Computed values

Formula; Theory; Interface energy [J/m²]
TaV2/H-terminated diamond(100) contact; r2SCAN; 3.03
ErPt3 on 4H-SiC(0001); r2SCAN; 1.32
Au5Sn/ZnO(10-10) contact; r2SCAN; 0.46
V2Ga5/ZnO(10-10) contact; r2SCAN; -0.05
ZrN/InAlP2(001) contact; r2SCAN; 1.22
CaSn3/SiGe(110) contact; r2SCAN; 0.51
ErPt3/BAs(001) contact; r2SCAN; 0.43
Ca5Sb3/4H-SiC(0001) contact; r2SCAN; 1.88